DFT results

AlNbZr (space group P2/m, No. 10) was studied in r2SCAN, where its density equals 6.28 g/cm³, its energy above competing phases equals 47 meV/atom, its cohesive energy equals 5.58 eV/atom and its states at Fermi level equals 0.93 per eV per atom.

AgBHg2S2Se2 (space group Pmn21, No. 31) was studied in PBEsol, where its lowest optical phonon at the zone centre (negative if imaginary) equals 13.93 cm⁻¹.